Q: What does LDA give for monoclinic RbKScSbTe<sub>4</sub> [#10] (remark: doubtful: it includes the strain energy of another functional's geometry)?
A: The mixing energy relative to K<sub>2</sub>ScSbTe<sub>4</sub> and Rb<sub>2</sub>ScSbTe<sub>4</sub> in the P2/m structure is 5.321 meV atom⁻¹.